crystal & space group & case & method & remark & result \\
\hline
triclinic C$_{7}$H$_{8}$Cl$_{3}$N$_{4}$ORe & P$\bar{1}$ & - & r²SCAN+rVV10 & - & electron DOS mass m$_{de}$ 7.8 m0; effective density of states in the conduction band at 300 K 5.4e+20 per cm³; CB1–CB2 separation 0.00 eV; effective mass (holes) 11 m0; m*$_{DOS}$,h 13 m0; effective DOS N$_{v}$ (T = 300 K) 1.2e+21 per cm³ \\
orthorhombic TiCo$_{2}$Pt & Cmmm & - & AM05 & - & density of electronic states g(E) within roughly 0.4 eV on either side of the Fermi level 0.949 states/eV per atom; spin polarization near E$_{F}$ -58.21 %; highest spin magnetic moment among all atomic sites 1.089 Bohr magnetons \\
TiN(100)/1L-Bi$_{2}$Te$_{3}$ & - & - & r²SCAN+rVV10 & - & energy per unit area to separate the interface into unrelaxed slabs 0.640 J m-2; out-of-plane spacing between the 2D layer and the electrode 3.08 angstrom; WF of the contact 2.88 eV; ΔE$_{vac}$ on adding the sheet 1.20 eV \\
tetragonal Sr$_{2}$AgAu$_{3}$Bi$_{4}$ & P$\bar{4}$m2 & - & r²SCAN+rVV10 & - & Bi 6p orbital occupancy per atom 3.8; bismuth 6p band centre (filled states only, Fermi level at zero) -3.19 eV \\
monoclinic BaBiCuTe$_{3}$ & P2$_{1}$/m & - & r²SCAN+rVV10 & - & elastic constant C$_{44}$ 17.1 GPa; elastic constant C$_{55}$ 15.5 GPa; elastic constant C$_{66}$ 34.0 GPa; elastic constant C$_{15}$ -0.8 GPa; elastic constant C$_{25}$ -2.0 GPa; elastic constant C$_{35}$ 1.2 GPa \\
orthorhombic Sr$_{3}$PtP$_{4}$ & Immm & - & r²SCAN & - & mean interband ε″ (800–2500 nm) 3.3 \\
tetragonal GaBP$_{2}$ & P$\bar{4}$m2 & +1% [001] uniaxial strain & r²SCAN & - & lattice constant a 3.480 angstrom; unit-cell edge length c 5.195 angstrom; mass per unit volume 3.761 g/cm³; average nearest-neighbor distance ⟨d$_{NN}$⟩ 2.116 angstrom; shortest Ga nearest-neighbour distance 2.299 angstrom; d$_{max}$ from Ga to its first coordination shell 2.299 angstrom \\
triclinic SrLa$_{2}$Co$_{3}$O$_{9}$ & P$\bar{1}$ & - & r²SCAN+U & - & hole effective mass m$_{h}$* at 23° to the [11$\bar{1}$] axis 0.34 m0; hole effective mass m$_{h}$* at 28° to the [1$\bar{1}$0] axis 0.94 m0; hole effective mass m$_{h}$* at 21° to the [011] axis 1.8 m0 \\
trigonal Ti$_{3}$NbIn$_{2}$C$_{2}$ & P3m1 & - & r²SCAN & - & plasma energy 2.77 eV; v$_{F}$,rms 4.14 ×10⁵ m/s; ρλ 29.5 ×10⁻¹⁶ Ω m²; minimum unscreened plasma frequency 1.67 eV; largest intraband plasma frequency 3.18 eV; ρ$_{0λ}$ along the best axis 21.8 ×10⁻¹⁶ Ω m² \\
Heusler MnCo$_{2}$Sn & - & +3% [110] uniaxial strain & PET-OMat-S (machine-learned potential) & - & E(ε) − E(0) 7.876 meV/atom; uniaxial stress (tension positive) 6.231 GPa \\
tetragonal BaCaPF & P4/nmm & - & BEEF-vdW & - & average electron effective mass 1.21 m0 \\
rhombohedral NaZr$_{2}$AsTe$_{2}$ & R$\bar{3}$m & hafnium incorporated on the zirconium sublattice ($\mathrm{Hf_{Zr}}$), 1/8 substitution & MS0 & - & density of electronic states g(E) within roughly 0.4 eV on either side of the Fermi level 0.286 states/eV per atom \\
rhombohedral Co$_{4}$Ga$_{3}$Sn & R$\bar{3}$m & - & r²SCAN & - & Sn 5s orbital occupancy per atom 1.2; tin 5s band centre (filled states only, Fermi level at zero) -8.90 eV; Sn 5p orbital occupancy per atom 2.8; tin 5p band centre (filled states only, Fermi level at zero) -4.76 eV \\
Co$_{2}$AsTe$_{2}$ & - & aluminum incorporated on the arsenic sublattice ($\mathrm{Al_{As}}$) in a sheet, 1/7 substitution & r²SCAN+SOC & doubtful & work function 4.9 eV \\
orthorhombic Dy(SeO$_{3}$)Cl & Pnma & T/K = 300 & r²SCAN & - & median speed of heat-carrying phonons along the lowest-κ direction 1.5 km s⁻¹; median lifetime of the phonons responsible for heat conduction along the hardest heat-flow direction 9.6 ps \\
Co2SbAsS2 & P21 & +3% uniaxial strain along [001], other dimensions held & r²SCAN & - & minimum optical phonon frequency ω$_{min}$ at the Γ point (imaginary modes negative) 125.8 1/cm \\